## MgAg4 [Immm]
r2SCAN meta-GGA results
minimum Ag–Ag interatomic distance: 2.88 Å
nearest-neighbour bond length d(Mg–Ag): 2.89 Å

## C$_{14}$H$_{9}$F$_{3}$N$_{4}$O [P$\bar{1}$, triclinic]
r²SCAN+rVV10 results
nearest-neighbour bond length d(H–N): 1.04 Å
nearest-neighbour bond length d(C–H): 1.08 Å
nearest-neighbour bond length d(C–O): 1.25 Å
nearest-neighbour bond length d(C–N): 1.30 Å
minimum N–N interatomic distance: 1.33 Å
nearest-neighbour bond length d(C–F): 1.34 Å

## La$_{2}$MgPtO$_{6}$ [R$\bar{3}$, rhombohedral]
r2SCAN meta-GGA results
nearest-neighbour bond length d(Pt–O): 2.01 Å
nearest-neighbour bond length d(Mg–O): 2.04 Å
nearest-neighbour bond length d(La–O): 2.40 Å

## Nb2PtGa [P4/mmm]
r2SCAN meta-GGA results
minimum Nb–Nb interatomic distance: 2.76 Å
nearest-neighbour bond length d(Pt–Ga): 2.76 Å

## CsGaAl$_{2}$Cl$_{8}$ [R$\bar{3}$, rhombohedral]
r²SCAN+rVV10 results
nearest-neighbour bond length d(Al–Cl): 2.14 Å
nearest-neighbour bond length d(Ga–Cl): 3.01 Å
nearest-neighbour bond length d(Cs–Cl): 3.59 Å

## CdAl4As4Se [R3m]
r2SCAN meta-GGA results
nearest-neighbour bond length d(Al–Se): 2.40 Å
nearest-neighbour bond length d(Al–As): 2.46 Å
nearest-neighbour bond length d(Cd–As): 2.58 Å

## Li2TcO4 [I-42d]
r2SCAN meta-GGA results
nearest-neighbour bond length d(Tc–O): 1.77 Å
nearest-neighbour bond length d(Li–O): 1.96 Å

## La$_{4}$GeTeS$_{2}$ [P2/m, monoclinic]
r²SCAN+rVV10 results
nearest-neighbour bond length d(La–S): 2.95 Å
nearest-neighbour bond length d(La–Ge): 3.05 Å
nearest-neighbour bond length d(La–Te): 3.17 Å

## AgInGeS4 [I-4]
r2SCAN meta-GGA results
nearest-neighbour bond length d(Ge–S): 2.23 Å
nearest-neighbour bond length d(In–S): 2.49 Å
nearest-neighbour bond length d(Ag–S): 2.57 Å

## Sr$_{4}$FeOsO$_{8}$ [Cmmm, orthorhombic]
r²SCAN+U results
nearest-neighbour bond length d(Os–O): 1.93 Å
nearest-neighbour bond length d(Fe–O): 1.99 Å
nearest-neighbour bond length d(Sr–O): 2.42 Å

## BiMgCo$_{3}$O$_{8}$ [R$\bar{3}$m, rhombohedral]
r²SCAN+U results
nearest-neighbour bond length d(Co–O): 1.90 Å
nearest-neighbour bond length d(Mg–O): 2.05 Å
nearest-neighbour bond length d(Bi–O): 2.17 Å

## RbKUS$_{4}$ [Cmcm, orthorhombic]
r²SCAN+rVV10 results
nearest-neighbour bond length d(U–S): 2.44 Å
nearest-neighbour bond length d(K–S): 3.26 Å
nearest-neighbour bond length d(Rb–S): 3.26 Å